Calculated properties

Q: What does PET-OMat-S (machine-learned potential) give for HfO in P-62m?
A: The volume of the unit cell (Z = 3) is 74.85 Å³.

Q: What does r2SCAN give for monoclinic As1 Ga4 N3 in Cm?
A: The volume of the unit cell (Z = 2) is 221.7 Å³.

Q: What does PBEsol give for monoclinic Mn1 Ni10 Pd1 in C2/m?
A: The volume of the unit cell is 262.3 Å³, the number of atoms in the cell is 24 and the volume per atom is 10.93 Å³.

Task: estimate the r2SCAN result for rhombohedral Al4 Ni1 Pt2 in R-3m.
Answer: cell volume V (hexagonal axes) 310.2 Å³ and number of formula units Z 3

Task: estimate the PBEsol result for double perovskite Cs2NaInF6.
Answer: conventional cell volume (Z = 4) 698.1 Å³

Task: estimate the PBEsol result for KAg3HgC6N6 in P312 (remark: doubtful: it relaxed to a cell whose proportions differ from the given one's by over 8%).
Answer: cell volume V 333.2 Å³ and number of formula units Z 1

Task: estimate the r2SCAN result for orthorhombic Al2 Sn2 Sr3 in Immm.
Answer: unit cell volume 446.9 Å³ and number of formula units Z 2

Q: What does r2SCAN give for monoclinic Ba2 Bi1 O6 Pb1 in C2/m?
A: The unit cell volume is 323.7 Å³ and the number of formula units Z is 2.

Q: What does r2SCAN+D4 give for orthorhombic chromium(II) orthosilicate in Fddd?
A: The cell volume V (Z = 8) is 600.3 Å³.

Task: estimate the r2SCAN result for rhombohedral Al1 Cr3 Mn2 S8 in R-3m.
Answer: cell volume V (hexagonal axes) 776.6 Å³ and number of atoms in the cell 42

Q: What does r2SCAN give for tetragonal Co1 Ti12 Zn3 in P4/mmm?
A: The conventional cell volume (Z = 1) is 254.2 Å³.

Q: What does r2SCAN+U give for trigonal Ba1 F6 Mn1 Sn1 in P3?
A: The unit cell volume is 139.8 Å³ and the number of atoms in the cell is 9.

Q: What does PBE give for MgPd in P4/mmm?
A: The unit cell volume is 32.32 Å³ and the number of formula units Z is 1.

Q: What does PBEsol give for orthorhombic Cd1 Cl4 Na2 in Pbam?
A: The cell volume (Z = 2) is 322.6 Å³.

Q: What does r2SCAN give for tetragonal BaNi2As2?
A: The unit cell volume is 201.0 Å³ and the number of formula units Z is 2.

Q: What does PET-OMat-S (machine-learned potential) give for orthorhombic Bi1 Ga3 Ge2 S8 in C222?
A: The volume of the conventional unit cell is 582.4 Å³ and the number of formula units Z is 2.

Task: estimate the PET-MAD-S 1.6 (machine-learned potential) result for tetragonal Ag5 Al2 in I4/mmm.
Answer: volume of the conventional unit cell 232.3 Å³ and number of atoms in the cell 14

Q: What does HSE06 give for cubic Si1 Ti6 Zn1 in Pm-3?
A: The unit cell volume is 126.0 Å³ and the number of formula units Z is 1.

Task: estimate the OFR2 result for tetragonal Fe1 Rh2 Ta3 in P4/mmm.
Answer: unit-cell volume 89.48 Å³, number of atoms in the cell 6 and volume per atom 14.91 Å³

Q: What does CHGNet 0.3.0 (machine-learned potential) give for rock-salt SnTe in Fm-3m?
A: The unit cell volume (8 atoms) is 264.2 Å³.

Task: estimate the r2SCAN+rVV10 result for rhombohedral Cl6 Cu2 Ru1 in R-3.
Answer: volume of the unit cell (hexagonal axes) 555.4 Å³, number of formula units Z 3 and volume per atom 20.57 Å³

Q: What does r2SCAN give for cubic Cd3 Se4 Sn1 in Pm-3m?
A: The cell volume is 191.2 Å³ and the number of atoms in the cell is 8.

Q: What does CHGNet 0.3.0 (machine-learned potential) give for NaMgVO4 in Cmcm?
A: The unit-cell volume is 348.6 Å³ and the number of formula units Z is 4.

Task: estimate the r2SCAN result for orthorhombic Hf1 Zr5 in Pmmm.
Answer: cell volume 137.3 Å³, number of formula units Z 1 and volume per atom 22.88 Å³